DFT results

| Crystal | Space group | Theory | Result |
|---|---|---|---|
| ordered Sr0.5Ca1.5Ni | C2/m | r²SCAN+rVV10 | E_hull 38 meV per atom; atomisation energy per atom 3.09 eV/atom; N(EF) 0.63 per eV per atom; unenhanced Sommerfeld coefficient γ 4.50 mJ/(mol K²); D_calc 2.96 g/cm³ |
| Mn2InC | P63/mmc | r²SCAN | E_hull 35 meV per atom; atomisation energy per atom 4.18 eV/atom; N(EF) 0.27 per eV per atom; unenhanced Sommerfeld coefficient γ 2.52 mJ/(mol K²); D_calc 7.63 g/cm³ |
| Y4AgTe3 | Cmmm | r²SCAN+rVV10 | E_hull 36 meV per atom; atomisation energy per atom 4.73 eV/atom; N(EF) 0.67 per eV per atom; unenhanced Sommerfeld coefficient γ 12.56 mJ/(mol K²); D_calc 6.19 g/cm³; formation energy per atom including spin-orbit coupling -1.221 eV/atom |
| ScHf3Co2 | Pmc21 | r²SCAN | E_hull 65 meV per atom; atomisation energy per atom 5.64 eV/atom; N(EF) 0.78 per eV per atom; unenhanced Sommerfeld coefficient γ 11.04 mJ/(mol K²); D_calc 10.75 g/cm³; formation energy per atom including spin-orbit coupling -0.219 eV/atom |
| Mn3O(SeO3)3 | C2/m | r²SCAN+U | E_hull 0.0 meV per atom; N(EF) 0.05 per eV per atom; unenhanced Sommerfeld coefficient γ 1.9 mJ/(mol K²); D_calc 4.18 g/cm³ |
| TiH2S | R3m | r²SCAN | E_hull 61 meV per atom; atomisation energy per atom 3.85 eV/atom; N(EF) 0.10 per eV per atom; unenhanced Sommerfeld coefficient γ 0.92 mJ/(mol K²); D_calc 3.66 g/cm³ |
| Sc4Rh7Sb6 | Im-3m | r²SCAN | E_hull 26 meV per atom; atomisation energy per atom 4.95 eV/atom; N(EF) 0.51 per eV per atom; unenhanced Sommerfeld coefficient γ 20.2 mJ/(mol K²); D_calc 8.68 g/cm³; formation energy per atom including spin-orbit coupling -0.857 eV/atom |
| Cu4InGe | F-43m | r²SCAN | E_hull 115 meV per atom; atomisation energy per atom 3.55 eV/atom; N(EF) 0.23 per eV per atom; unenhanced Sommerfeld coefficient γ 3.24 mJ/(mol K²); D_calc 8.61 g/cm³ |
| B2 ScMg | Pm-3m | r²SCAN | E_hull 0.0 meV per atom; atomisation energy per atom 2.91 eV/atom; N(EF) 1.01 per eV per atom; unenhanced Sommerfeld coefficient γ 4.78 mJ/(mol K²); D_calc 2.47 g/cm³ |
| V2Mo4Ge3C3 | C2/c | r²SCAN | E_hull 78 meV per atom; atomisation energy per atom 5.76 eV/atom; N(EF) 0.54 per eV per atom; unenhanced Sommerfeld coefficient γ 15.1 mJ/(mol K²); D_calc 8.03 g/cm³ |
| La2Ag2Al3 | Cmcm | r²SCAN | E_hull 81 meV per atom; atomisation energy per atom 3.85 eV/atom; N(EF) 0.71 per eV per atom; unenhanced Sommerfeld coefficient γ 11.62 mJ/(mol K²); D_calc 5.76 g/cm³ |
| CrNb2Te6 | C2/m | r²SCAN+rVV10 | E_hull 37 meV per atom; atomisation energy per atom 4.05 eV/atom; N(EF) 0.44 per eV per atom; unenhanced Sommerfeld coefficient γ 9.36 mJ/(mol K²); D_calc 6.87 g/cm³; formation energy per atom including spin-orbit coupling -0.461 eV/atom |
| Gd3Co4Sn13 | Pm-3n | r²SCAN | E_hull 31 meV per atom; atomisation energy per atom 3.92 eV/atom; N(EF) 0.36 per eV per atom; unenhanced Sommerfeld coefficient γ 17.0 mJ/(mol K²); D_calc 8.68 g/cm³; formation energy per atom including spin-orbit coupling -0.247 eV/atom |
| Ta2Mn4Al3C3 | C2/c | r²SCAN | E_hull 84 meV per atom; atomisation energy per atom 5.52 eV/atom; N(EF) 0.41 per eV per atom; unenhanced Sommerfeld coefficient γ 11.5 mJ/(mol K²); D_calc 8.12 g/cm³; formation energy per atom including spin-orbit coupling -0.319 eV/atom |
| HfTi3Se | Pnma | r²SCAN | E_hull 50 meV per atom; atomisation energy per atom 5.12 eV/atom; N(EF) 0.78 per eV per atom; unenhanced Sommerfeld coefficient γ 9.25 mJ/(mol K²); D_calc 7.56 g/cm³; formation energy per atom including spin-orbit coupling -0.533 eV/atom |
| V4Fe3Ru2 | P-3m1 | r²SCAN | E_hull 116 meV per atom; atomisation energy per atom 5.17 eV/atom; N(EF) 0.77 per eV per atom; unenhanced Sommerfeld coefficient γ 16.29 mJ/(mol K²); D_calc 8.26 g/cm³ |